Calculated properties

Q: What does r2SCAN give for tetragonal Ba1 Br1 F5 Sn2 (P4/nmm, #129)?
A: The hull distance is 0.0 meV atom⁻¹, the energy of cohesion is 4.37 eV/atom, the density ρ is 5.55 g cm⁻³ and the formation energy with SOC is -2.774 eV/atom.

Task: estimate the r2SCAN+U result for monoclinic Ag1 Ba2 F12 Ni3 (C2/m, #12).
Answer: hull distance 79 meV atom⁻¹ and density ρ 5.12 g cm⁻³

Q: What does r2SCAN give for triclinic K2 O8 S2 (P-1, #2)?
A: The hull distance is 77 meV atom⁻¹, the energy of cohesion is 4.11 eV/atom and the density ρ is 2.47 g cm⁻³.
Measurements on K2 O8 S2 (P-1) find a density of 2477 kg/m³ (triclinic, 298 K).

Task: estimate the r2SCAN+rVV10 result for rhombohedral La1 Se1 Te1 Tl1 (R3m, #160).
Answer: hull distance 32 meV atom⁻¹, energy of cohesion 4.43 eV/atom, density ρ 6.63 g cm⁻³ and formation energy with SOC -1.443 eV/atom

Q: What does r2SCAN+rVV10 give for monoclinic As2 Cs4 S5 (Cm, #8)?
A: The hull distance is 40 meV atom⁻¹, the energy of cohesion is 3.25 eV/atom and the density ρ is 3.42 g cm⁻³.

Q: What does r2SCAN give for orthorhombic B4 H16 K1 Y1 (Cmcm, #63)?
A: The hull distance is 6 meV atom⁻¹, the energy of cohesion is 3.41 eV/atom and the density ρ is 1.24 g cm⁻³.

Task: estimate the r2SCAN+U result for Ca2YFe3Sn2O12 (P1).
Answer: hull distance 0.0 meV atom⁻¹, density ρ 5.03 g cm⁻³ and formation energy with SOC -2.437 eV/atom

Task: estimate the r2SCAN+rVV10 result for rhombohedral Br6 Cd1 Na2 Sn1 (R3, #146).
Answer: hull distance 39 meV atom⁻¹, energy of cohesion 2.84 eV/atom, density ρ 4.19 g cm⁻³ and formation energy with SOC -1.239 eV/atom